Calculated properties

Compound  Space group  Method  Result
tetragonal In2Rb2Sb2I  I4/mmm  PBEsol  conventional cell volume 542.2 Å³; number of formula units Z 2
orthorhombic scandium tin bismuth oxide Sc4SnBiO  Cmcm  r2SCAN  conventional cell volume (28 atoms) 577.4 Å³; volume per atom 20.62 Å³
trigonal Sn3Ge2Si  P3m1  GFN1-xTB (tight binding)  conventional cell volume (Z = 1) 168.1 Å³
BaPtWO6  P312  HSE06  conventional cell volume 137.4 Å³; number of atoms in the cell 9
tetragonal Eu2Sr2As2O  I4/mmm  r²SCAN+rVV10  conventional cell volume 365.1 Å³; number of formula units Z 2
rhombohedral Cd5S2Se3  R3m  PBEsol  conventional cell volume (hexagonal axes, 30 atoms) 801.2 Å³; volume per atom 26.71 Å³
tetragonal magnesium iridium oxide MgIr2O6  P42/mnm  MACE-MPA-0 (machine-learned potential)  conventional cell volume 195.9 Å³; number of formula units Z 2
rhombohedral rubidium copper rhodium bromide Rb2CuRhBr6  R-3  r²SCAN+rVV10  conventional cell volume (hexagonal axes, 30 atoms) 806.1 Å³; volume per atom 26.87 Å³